Compound; Symmetry; Method; Remark; Result
La2FeAlO6; Fm-3m; r²SCAN+rVV10; another spin order may be lower; total magnetic moment 5.0 μB per formula unit
Rb5RhTeO2; P4/mmm; PBEsol; another spin order may be lower; total magnetic moment per formula unit 2.00 μ_B
Co2FeGa; P4/mmm; r²SCAN+SOC; other calculations of this phase find no net moment; total magnetic moment per formula unit 5.10 μB
Hf3TaO; Pm-3m; r²SCAN; -; magnetic moment 0.00 μB/formula unit